DD-RSH-CAM predicts that the Va_O defect in orthorhombic CaZrO3 (on the 4c site with fractional coordinates (0.46, 0.25, 0.61)) (remark: further charges may be stable) has a transition level above valence band (+2/+1) of 4.54 eV, a transition level below conduction band (+2/+1) of 2.48 eV, a transition level above valence band (+1/0) of 5.47 eV and a transition level below conduction band (+1/0) of 1.55 eV.

r2SCAN+rVV10 predicts that K3InP2 [Ibam] (at 300 K) has a lattice thermal conductivity of 1.2 W/(m K), an isotopically pure lattice thermal conductivity of 1.2 W/(m K), a lattice thermal conductivity in 100 nm grains of 0.91 W/(m K), a lattice thermal diffusivity of 0.90 mm²/s, an isochoric heat capacity of 1.28 MJ/(m³ K) and a heat capacity weighted anharmonic linewidth percent of frequency of 3.8.

PET-OMAD-S (machine-learned potential) gives CaZn2Cu4 [#139] a lowest optical phonon at the zone centre (negative if imaginary) of 102.6 cm⁻¹.

r²SCAN gives Cu3Ga4 [#12] an interband ε2 (3 eV) of 11 and an interband ε2 (5 eV) of 5.7.

r²SCAN gives LuMn2Ge2 [#139] a volume of 17.2 Å³/atom.

r²SCAN predicts that CoGe4 [I4/mmm] has a mean Bader basin volume (Co) of 11.9 Å³ and a mean Bader basin volume (Ge) of 17.7 Å³.

HSE06 gives O on N's site next to Ti on Al's site in wurtzite AlN [P63mc] (remark: at or just beyond a band edge in HSE06) a transition level above valence band (-1/-2) of 5.62 eV and a transition level below conduction band (-1/-2) of -0.02 eV.

r²SCAN predicts that La2AuSi [#11] has a nearest neighbours (Au–Si) of 2.80 Å, a nearest neighbours (La–Au) of 3.16 Å and a nearest neighbours (La–Si) of 3.18 Å.

r²SCAN gives Pd14CuSi [#38] a volume of 14.6 Å³/atom.

r²SCAN gives BaCu2 [#191] a mean Bader basin volume (Ba) of 27.9 Å³ and a mean Bader basin volume (Cu) of 22.8 Å³.

HSE06 gives the Sn_In defect in InAlN2 [#26] a transition level above valence band (+1/0) of 2.48 eV and a transition level below conduction band (+1/0) of 0.03 eV.

r²SCAN predicts that Pd2SeI2 [#141] has an energy of formation of -0.30 eV/atom.